Calculated properties

Formula; Symmetry; System; Method; Remark; Result
Rb2CaCe2Se6; C2/m; -; r2SCAN+rVV10; -; "energy above the ground-state hull 54 meV per atom; cohesive energy Ec 4.47 eV per atom; ρ 4.31 g/cm³"
NaCl-type vanadium monohydride; -; (111) facet; DFT-r2SCAN; -; surface energy σ 0.8 J/m^2
Bi₄O₁₁V₂; P1; -; DFT-HSE06; -; "calculated lowest direct bandgap 4.03 eV; calculated band gap including spin-orbit coupling 3.59 eV; calculated Eg^dir (with SOC) 3.71 eV"
ZrRuIr2; P4/mmm; -; DFT-PBEsol; -; DOS near EF (about ±0.4 eV) 0.954 states/eV per atom
Rh₃Te₈; R3̄; I_Te (4-fold site), substituted fraction x = 1/24; OFR2; -; DOS near EF (about ±0.4 eV) 0.325 states/eV per atom
B₆O₁₈Sr₇Zr; R3̄; Be_B, growth conditions giving the lowest defect formation energy; r2SCAN with HSE06 band edges; -; "defect formation energy of the +1 charge state for EF at the valence band edge 1.86 eV; defect formation energy of the 0 charge state for EF at the valence band edge 2.50 eV; defect formation energy of the -1 charge state for EF at the valence band edge 4.00 eV"
aeschynite-type calcium metatantalate; -; n-type carriers; r2SCAN + spin-orbit coupling; -; "absolute Seebeck coefficient S(T = 300 K) at doping level N = 1e+18 cm⁻³ -597 uV/K; absolute Seebeck coefficient S(T = 300 K) at doping level N = 1e+19 cm⁻³ -399 uV/K; absolute Seebeck coefficient S(T = 300 K) at doping level N = 1e+20 cm⁻³ -211 uV/K; absolute Seebeck coefficient S(T = 300 K) at doping level N = 1e+21 cm⁻³ -78 uV/K"
CaOs₉Pt₃Sb₃₆Sr₂; P3̄; -; DFT-r2SCAN; -; "modulus of rigidity 67 GPa; tensile modulus 167 GPa"
Al₃Ga₈Sr₃; Immm; -; DFT-r2SCAN; -; "lightness (L*) 84; a* value 0.00; CIELAB b* -1; chroma C* 1"
TbBS3; Pna21; -; DFT-r2SCAN; -; "11 component of the elastic stiffness tensor in Voigt notation 96.9 GPa; 12 component of the elastic stiffness tensor in Voigt notation 50.0 GPa; 13 component of the elastic stiffness tensor in Voigt notation 49.3 GPa; 22 component of the elastic stiffness tensor in Voigt notation 74.5 GPa; 23 component of the elastic stiffness tensor in Voigt notation 45.5 GPa; 33 component of the elastic stiffness tensor in Voigt notation 103 GPa"
AsCaMgSbSr; Cmc2₁; -; DFT-r2SCAN; doubtful: two programs disagree under PBEsol; directional harmonic mean hole mass ⟨1/mh*⟩⁻¹ 0.693 m₀
Ag₂AlCoF₇; P1̄; -; r2SCAN+U shifted to the HSE06 gap; -; "n∞ 1.58; ion-clamped dielectric constant 2.48; n(589 nm) 1.59; zero-frequency electronic birefringence Δn(0) 0.006; birefringence at 589 nm 0.007; νd 53"
K₃La₂ScSe₆; C2/m; -; r2SCAN+rVV10; -; valence-band separation Ev1 − Ev2 0.00 eV
zircon-type yttrium orthoarsenate; -; Cl_O; DFT-HSE06; -; "(+1/-1) transition level above the valence band 3.65 eV; (+1/-1) transition level below the conduction band 2.46 eV"
GaCl; C2/m; +2.4% shear strain between [100] and [010]; optPBE-vdW; -; lowest optical phonon frequency at Γ (imaginary shown as negative) 50.74 cm⁻¹
F₈Zn₂Zr; C2/m; -; DFT-r2SCAN; -; "Zn 3d orbital occupancy per atom 10; centre of gravity of the occupied Zn 3d states with respect to the top of the valence band -2.74 eV; Zr 4d orbital occupancy per atom 1.5; centre of gravity of the occupied Zr 4d states with respect to the top of the valence band -3.66 eV; F 2p orbital occupancy per atom 5.7; centre of gravity of the occupied F 2p states with respect to the top of the valence band -2.50 eV"